DFT results

r²SCAN run on (10-10)-oriented 6H-Ru2NiBa3O9 surface finished: energy of hydrogen adsorption with the regularized-restored SCAN (r²SCAN) functional = -0.95 eV, CO adsorption energy using the regularized-restored SCAN (r²SCAN) functional = -0.82 eV, r²SCAN adsorption energy difference ΔE_H − ΔE_CO = -0.13 eV
r²SCAN run on (102)-oriented In2FeCdCu4Te8 surface in P-4, no. 81, slab: large finished: energy of hydrogen adsorption with the regularized-restored SCAN (r²SCAN) functional = 0.21 eV, CO adsorption energy using the regularized-restored SCAN (r²SCAN) functional = -0.79 eV, r²SCAN adsorption energy difference ΔE_H − ΔE_CO = 1.00 eV
r²SCAN run on (01-12)-oriented VTiO3 surface in R-3, no. 148, slab: large finished: energy of hydrogen adsorption with the regularized-restored SCAN (r²SCAN) functional = 0.15 eV, energy of nitrogen adsorption with the regularized-restored SCAN (r²SCAN) functional = 0.39 eV, E_ads(H) − E_ads(N) (r2SCAN) = -0.242 eV
r²SCAN run on (100)-oriented Bi4YTm3 surface in Pm-3m, no. 221, slab: large finished: energy of hydrogen adsorption with the regularized-restored SCAN (r²SCAN) functional = 0.77 eV, CO adsorption energy using the regularized-restored SCAN (r²SCAN) functional = -0.79 eV, r²SCAN adsorption energy difference ΔE_H − ΔE_CO = 1.55 eV